Simulation summary

Within r2SCAN+rVV10, orthorhombic AgSe3I (Pmna) is found to have a lattice vibrational entropy at 50 K of 53.0 J/(mol K), a lattice vibrational entropy at 100 K of 110.0 J/(mol K), a lattice vibrational entropy at 200 K of 184.5 J/(mol K), a lattice vibrational entropy at 298 K of 232.0 J/(mol K), a lattice vibrational entropy at 600 K of 317.5 J/(mol K) and a lattice vibrational entropy at 1000 K of 381.0 J/(mol K).

Within r²SCAN, orthorhombic Sc2AgSi3 (Fmmm) is found to have a hull distance of 96 meV per atom, an atomization energy per atom of 4.64 eV per atom, a density of states at the Fermi level of 0.31 per eV per atom, a band-structure Sommerfeld coefficient γ_band of 4.32 mJ/(mol K²) and a theoretical density of 4.43 g/cc.

Within r²SCAN, tetragonal Ti4TaZn3 (P4/mmm) is found to have a hull distance of 41 meV per atom, an atomization energy per atom of 4.05 eV per atom, a density of states at the Fermi level of 0.60 per eV per atom, a band-structure Sommerfeld coefficient γ_band of 11.36 mJ/(mol K²), a theoretical density of 7.35 g/cc and an E_form (SOC) of -0.162 eV per atom.

Within PBEsol+DMFT, orthorhombic Ir4Co6AgRh (Fmm2) is found to have an electronic heat capacity coefficient of 114.14 mJ/(mol K²).